DFT results

Calculations on orthorhombic MnCsPO3F3 (C2221, #20) with r²SCAN+U yield a ⟨μ_spin(Mn)⟩ including induced moments of 4 Bohr magnetons. Calculations on cubic IrNiZrHf (F-43m, #216) with DFT-r2SCAN yield a modulus of rigidity of 36.6 GPa, a Young's modulus E of 103 GPa, a negative ratio of transverse to axial strain of 0.40, a volumetric mass density of 12.8 g/cm³, a bulk modulus of elasticity of 176 GPa and a universal anisotropy factor AU of 1.2.